Simulation summary

## Mn₄Rh₂IrGa (space group I-4m2)
DFT-r2SCAN results
bulk modulus B: 159 GPa

## Ti₂Cu (space group I4/mmm)
DFT-r2SCAN results
pressure coefficient of the highest-frequency mode: 3.1 cm-1/GPa
γi of the highest-frequency mode: 1.41
lowest Grüneisen parameter among modes from 50 cm-1 upward: 1.06
K: 134 GPa

## Zr₄PbCdC₂ (space group P-6m2)
PET-MAD-S 1.6 (machine-learned potential) results
cell volume per atom: 18.5 Å3/atom

## C13H15BrO3 (space group P21)
r2SCAN+rVV10 results
Vzz at the Br nucleus: 74.2 ×10²¹ V/m²
asymmetry parameter of the electric field gradient at Br: 0.09
abs(CQ) for Br: 554 MHz
highest Br NQR frequency: 277 MHz

## Cs₃Co₂F₉ (space group C2/c)
r2SCAN+U results
average Bader volume of Cs: 33.6 Å3
average Bader volume of Co: 7.5 Å3
average Bader volume of F: 15.2 Å3

## InGaS₃ (space group Cmc2₁)
r2SCAN+rVV10 results
Vzz at the In nucleus: 2.69 ×10²¹ V/m²
asymmetry parameter of the electric field gradient at In: 0.72
abs(CQ) for In: 50.2 MHz
highest In NQR frequency: 8.00 MHz
Vzz at the Ga nucleus: 4.42 ×10²¹ V/m²
asymmetry parameter of the electric field gradient at Ga: 0.55

## AgZn₂AlS₄ (space group I-42m)
DSH results
calculated band gap: 3.73 eV

## Be₄H₇Br (space group Pmn2₁)
r2SCAN + SOC results
energy separation of the spin-split valence bands: 43 meV
spin splitting of the conduction band: 0.00 meV

## La₂AuAl₇ (space group P4mm)
DFT-r2SCAN results
calculated Eg (with SOC): 0.00 eV

## MgZrTi₃S₈ (space group R-3m)
DFT-r2SCAN results
Vzz at the Mg nucleus: -0.12 ×10²¹ V/m²
asymmetry parameter of the electric field gradient at Mg: 0.09
abs(CQ) for Mg: 0.565 MHz
highest Mg NQR frequency: 0.169 MHz
Vzz at the Zr nucleus: -2.27 ×10²¹ V/m²
asymmetry parameter of the electric field gradient at Zr: 0.01

## SrEuAg₂Te₂F₂ (space group P4mm)
DFT-r2SCAN results
energy above the hull (EAH): 7 meV atom⁻¹
crystal binding energy relative to isolated atoms: 4.12 eV per atom
ρ: 6.90 g cm⁻³
heat of formation with spin-orbit effects included: -2.115 eV per atom

## Cs3BeF5 (space group I4/mcm)
DFT-r2SCAN results
⟨q_Bader⟩(Cs): 0.91 e
⟨q_Bader⟩(Be): 1.78 e
⟨q_Bader⟩(F): -0.90 e

## Cu₂BeSiS₄ (space group I-42m), electrons in the conduction band
r2SCAN + SOC results
Seebeck coefficient S at T = 900 K and doping concentration 1e+18 cm⁻³: -752 uV/K
Seebeck coefficient S at T = 900 K and doping concentration 1e+19 cm⁻³: -554 uV/K
Seebeck coefficient S at T = 900 K and doping concentration 1e+20 cm⁻³: -361 uV/K
Seebeck coefficient S at T = 900 K and doping concentration 1e+21 cm⁻³: -193 uV/K

## CrRuCo₄Al₂ (space group R-3m)
DFT-PBEsol results
remark: without LO-TO splitting
highest phonon wavenumber at q = 0 (without LO–TO splitting): 351 cm⁻¹

## ordered Cd₀.₆Hg₀.₄Se₀.₂Te₀.₈ (space group R3m), (11-20) facet, 9.1 Å film
DFT-PBEsol results
surface electron affinity χ: 4.14 eV

## HfZrNi4B4 (space group Cmmm), +3.6% shear strain between [001] and [010]
DFT-HSE06 results
min. optical phonon freq. at Γ (imag. as negative): 144.6 cm⁻¹

## Ni₃Rh (space group C2/m)
DFT-r2SCAN results
cell volume per atom: 11.5 Å3/atom

## ScPt5Ge (space group P4/mmm)
DFT-r2SCAN results
bulk modulus B: 210 GPa

## Lu₂Cu₂O₅ (space group Pna2₁)
DFT-r2SCAN results
Pugh's ductility index (B/G): 2.37
speed of sound (longitudinal): 5.15 km/s
sound velocity vT (shear mode): 2.68 km/s
mean sound velocity vm: 2.99 km/s
Debye temperature: 384 K
minimum lattice thermal conductivity κ_min: 1.1 W m⁻¹ K⁻¹

## Pd₂P (space group Fm-3m), (111) facet, 19.6 Å film
DFT-PBEsol results
E_vac − EF: 4.44 eV

## Hf2TiCoV4Ge4 (space group Amm2)
DFT-r2SCAN results
ρ: 8.534 g cm⁻³
mean nearest-neighbour (NN) spacing: 2.586 Å
cell parameter a: 5.150 Å
b-axis lattice constant: 5.152 Å
unit-cell parameter c: 14.05 Å
average bond length from Ti to its 5 closest atoms: 2.657 Å

## Ti₇SiN₈ (space group Fm-3m)
r2SCAN+DMFT at 600 K results
minimum of the magnetic-ion character at the VBM and at the CBM (DMFT, 0 if gapless or if the gap is set by a wide band): 0.00 %

## Ca₃Cu₂O₅ (space group Immm), at 300 K
DFT-r2SCAN results
lattice thermal conductivity along the a axis within a single 100 nm grain: 6.6 W m⁻¹ K⁻¹
phonon thermal conductivity in the b direction inside one 100 nm grain: 7.1 W m⁻¹ K⁻¹
lattice thermal conductivity κL of an individual 100 nm crystallite along the c axis: 4.3 W m⁻¹ K⁻¹

## YTe (space group Cmcm)
DFT-r2SCAN results
net transport spin polarization along the majority-spin direction: 0.00 %
min. plasma freq. over all directions: 0.50 eV
highest Drude plasma frequency along any direction: 3.27 eV
ρλ product: 36.8 10⁻¹⁶ Ω m²
product of bulk resistivity and mean free path along the most favourable axis: 22.8 10⁻¹⁶ Ω m²
(ρλ)_max (worst axis): 976.1 10⁻¹⁶ Ω m²